First-principles data

Compound, Space group, Theory, Result
Mg3PdAl3Sn2, P-62m, r2SCAN, Im ε_inter at ħω = 3 eV 21; Im ε_inter at ħω = 5 eV 5.1
NiRhSi, P4/nmm, r2SCAN, Im ε_inter at ħω = 0.5 eV 38; Im ε_inter at ħω = 0.75 eV 36; Im ε_inter at ħω = 1 eV 28; Im ε_inter at ħω = 1.25 eV 20; Im ε_inter at ħω = 1.5 eV 19; Im ε_inter at ħω = 2 eV 17
Al6Ga12In, "R-3m, no. 166", r2SCAN, Im ε_inter at ħω = 0.5 eV 346; Im ε_inter at ħω = 0.75 eV 179; Im ε_inter at ħω = 1 eV 120; Im ε_inter at ħω = 1.25 eV 69; Im ε_inter at ħω = 1.5 eV 46; Im ε_inter at ħω = 2 eV 25
La4PNTe2, "P2/m, no. 10", r2SCAN+rVV10, Im ε_inter at ħω = 3 eV 5.6; Im ε_inter at ħω = 5 eV 8.1